r2SCAN meta-GGA run on Zr3Co3Ge2As (P-62m) finished: density = 7.94 g/cm³, energy above competing phases = 51 meV/atom, cohesive energy = 5.35 eV/atom, states at Fermi level = 0.42 per eV per atom
r2SCAN+rVV10 run on TaPmBr₈ (P1̄, triclinic) finished: density = 4.81 g/cm³, energy above competing phases = 22 meV/atom
r2SCAN meta-GGA run on KNi4Sb12 (Im-3) finished: density = 7.22 g/cm³, energy above competing phases = 25 meV/atom, cohesive energy = 3.11 eV/atom, states at Fermi level = 0.67 per eV per atom
r2SCAN meta-GGA run on ZnLu₂O₄ (Pnma, orthorhombic) finished: density = 8.54 g/cm³, energy above competing phases = 44 meV/atom, cohesive energy = 6.25 eV/atom
r2SCAN+rVV10 run on Bi₂Ta₂O (P1̄, triclinic) finished: density = 11.53 g/cm³, energy above competing phases = 79 meV/atom, cohesive energy = 5.74 eV/atom, states at Fermi level = 0.34 per eV per atom
r2SCAN+rVV10 run on AlMg₂CuTe₄ (I4̄2m, tetragonal) finished: density = 4.48 g/cm³, energy above competing phases = 26 meV/atom, cohesive energy = 3.38 eV/atom
r2SCAN+rVV10 run on SmBi3 (Pm-3m) finished: density = 10.75 g/cm³, energy above competing phases = 127 meV/atom, states at Fermi level = 0.54 per eV per atom
r2SCAN meta-GGA run on Al₄Ag₄CaSr (Imma, orthorhombic) finished: density = 5.194 g/cm³, mean distance to the nearest neighbour = 2.764 Å, mean distance from Sr to its 16 nearest neighbours = 3.465 Å, mean distance from Ca to its 16 nearest neighbours = 3.435 Å